Calculated properties

We ran r²SCAN on Ba4CaZr5O15 (P4/mmm) and found that its cell volume is 366.8 Å³ and its number of formula units Z is 1. We ran r²SCAN on Mg3Al2SnO8 (Cm) and found that its conventional cell volume is 297.6 Å³ and its number of atoms in the cell is 28. When RuBC (Amm2) is calculated with GGA-PBEsol, the unit cell volume is 53.41 Å³ and the number of atoms in the cell is 6. We ran RPBE on Y2O3 (R-3c) and found that its unit cell volume (hexagonal axes) is 451.5 Å³ and its number of atoms in the cell is 30. When W2Mo5 (C2/m) is calculated with EAM (force field), the unit cell volume is 220.8 Å³ and the number of atoms in the cell is 14. When ErMg3 (Fm-3m) is calculated with GGA-PBE, the unit-cell volume is 388.0 Å³ and the number of atoms in the cell is 16. We ran GGA-PBEsol on Y2ScGaN4 (Pmm2) and found that its cell volume is 99.24 Å³ and its number of formula units Z is 1. When fresnoite (Ba2TiSi2O8) is calculated with GGA-PBE, the unit cell volume is 395.0 Å³ and the number of formula units Z is 2. When LiNiTe2 (R-3m) is calculated with r²SCAN+rVV10, the unit cell volume (hexagonal axes, Z = 3) is 253.9 Å³. We ran HSE06 on LiInS2 (Pna21) and found that its cell volume is 366.1 Å³ and its number of atoms in the cell is 16. When Na3AuO (Pm-3m) is calculated with r²SCAN+rVV10, the unit cell volume is 91.85 Å³ and the number of formula units Z is 1. When C3Si (Pmma) is calculated with GGA-PBEsol, the volume of the conventional unit cell (8 atoms) is 63.77 Å³ and the volume per atom is 7.971 Å³. We ran r²SCAN+U on tetragonal CuFe2O4 (I41/amd) and found that its cell volume (Z = 4) is 296.2 Å³. When Ti3Ag (Pm-3m) is calculated with PET-OMat-S (machine-learned potential), the cell volume V is 68.65 Å³ and the number of formula units Z is 1. We ran r²SCAN on ordered Sr0.5Ca0.5PdGe (P21) and found that its volume of the unit cell is 280.9 Å³, its number of atoms in the cell is 12 and its volume per atom is 23.41 Å³. We ran HSE06 on Al6MoO12 (R-3) and found that its volume of the conventional unit cell (hexagonal axes, 57 atoms) is 502.7 Å³. When Ga2Al3P5 (R3m) is calculated with GFN1-xTB (tight binding), the unit cell volume (hexagonal axes) is 654.3 Å³, the number of formula units Z is 3 and the volume per atom is 21.81 Å³. We ran r²SCAN+rVV10 on K2CeYS4 (P2/m) and found that its unit cell volume (8 atoms) is 213.8 Å³. When Sr4Pd8As4BiSbP2 (I4mm) is calculated with r²SCAN, the volume of the unit cell (40 atoms) is 823.5 Å³. We ran r²SCAN on Ca3TlN (Pm-3m) and found that its volume of the unit cell (Z = 1) is 118.8 Å³. We ran r²SCAN on Ac4C9 (I-43d) and found that its cell volume (52 atoms) is 903.2 Å³. We ran GGA-PBEsol on Co3Cu5 (P4/mmm) and found that its conventional cell volume (8 atoms) is 87.76 Å³. When Mn2Co2Al3In (Fmmm) is calculated with GGA-PBE, the cell volume V is 422.9 Å³, the number of formula units Z is 4 and the volume per atom is 13.21 Å³. When MgWPt6 (Fm-3m) is calculated with r²SCAN, the volume of the conventional unit cell (Z = 4) is 484.8 Å³.